First-principles data

NiAs-type zirconium monotelluride by r2SCAN+rVV10 → net magnetic moment 0.00 μB per formula unit
CuNiF4 (space group I41md) by r2SCAN+U → net magnetic moment 0.00 μB per formula unit
B$_2$O$_{12}$Pb$_6$W (space group Cmcm, #63) by r2SCAN+rVV10 → net magnetic moment 0.00 μB per formula unit
F$_5$NiTl$_3$ (space group P4/mmm, #123) by r2SCAN+U → net magnetic moment 0.00 μB per formula unit
AcAuSn (space group F-43m) by r²SCAN → net magnetic moment 0.00 μB per formula unit
CoGe$_2$I$_6$ (space group C2/m, #12) by PBEsol+SOC (remark: another spin order may be lower) → net magnetic moment 2.95 μB per formula unit
K2AuFeH6 (space group P4/mmm) by r²SCAN (remark: another spin order may be lower) → net magnetic moment 2.65 μB per formula unit
Ge$_5$Te$_9$Zn$_3$ (space group P3m1, #156) by r2SCAN+rVV10 → net magnetic moment 0.00 μB per formula unit